Calculated properties

## ScMgPdSn in F4̄3m
r2SCAN meta-GGA results
unscreened Drude plasma energy: 4.97 eV
first (lowest) plasmon energy: 12.82 eV
quasi-static Q_LSPR (−ε_1/ε_2) at 633 nm: 0.25
solar absorptance α_s (opaque): 44 %
visible light transmission (VLT) through a 10 nm film: 44 %
average interband contribution to Im(ε) in the 800–2500 nm range: 28

## Sr₂Cu₃InGe₄ in P4̄m2
r2SCAN meta-GGA results
unscreened Drude plasma energy: 4.32 eV
minimum unscreened plasma energy over polarizations: 2.75 eV
first (lowest) plasmon energy: 13.46 eV
solar absorptance α_s (opaque): 45 %
visible light transmission (VLT) through a 10 nm film: 30 %
hyperbolic spectral bandwidth Δ(ħω): 0.00 eV

## V₂MoAl in P4/mmm
r2SCAN meta-GGA results
unscreened Drude plasma energy: 3.64 eV
minimum unscreened plasma energy over polarizations: 3.34 eV
first (lowest) plasmon energy: 19.77 eV
solar absorptance α_s (opaque): 41 %
visible light transmission (VLT) through a 10 nm film: 14 %
hyperbolic spectral bandwidth Δ(ħω): 0.00 eV

## ScNiSb₂ in P4/nmm
r2SCAN meta-GGA results
unscreened Drude plasma energy: 4.43 eV
minimum unscreened plasma energy over polarizations: 2.92 eV
first (lowest) plasmon energy: 16.12 eV
quasi-static Q_LSPR (−ε_1/ε_2) at 633 nm: 0.23
solar absorptance α_s (opaque): 37 %
visible light transmission (VLT) through a 10 nm film: 25 %

## MnRhO₄ in Cmmm
r²SCAN+U results
unscreened Drude plasma energy: 1.55 eV
minimum unscreened plasma energy over polarizations: 1.20 eV
first (lowest) plasmon energy: 0.96 eV
transparency window width above the plasmon energy: 0.00 eV
solar absorptance α_s (opaque): 66 %
visible light transmission (VLT) through a 10 nm film: 42 %

## CaIn₂GaSn in Cmcm
r2SCAN meta-GGA results
unscreened Drude plasma energy: 5.78 eV
minimum unscreened plasma energy over polarizations: 4.88 eV
first (lowest) plasmon energy: 12.24 eV
quasi-static Q_LSPR (−ε_1/ε_2) at 633 nm: 1.1
solar absorptance α_s (opaque): 19 %
visible light transmission (VLT) through a 10 nm film: 16 %

## V₃Mo₂B₆ in Cmmm
r2SCAN meta-GGA results
unscreened Drude plasma energy: 4.66 eV
minimum unscreened plasma energy over polarizations: 4.14 eV
quasi-static Q_LSPR (−ε_1/ε_2) at 633 nm: 0.08
solar absorptance α_s (opaque): 40 %
visible light transmission (VLT) through a 10 nm film: 25 %
hyperbolic spectral bandwidth Δ(ħω): 0.00 eV

## Ru₃Pt in P6̄m2
r2SCAN meta-GGA results
unscreened Drude plasma energy: 6.91 eV
minimum unscreened plasma energy over polarizations: 5.22 eV
first (lowest) plasmon energy: 10.28 eV
quasi-static Q_LSPR (−ε_1/ε_2) at 633 nm: 0.26
solar absorptance α_s (opaque): 26 %
visible light transmission (VLT) through a 10 nm film: 8 %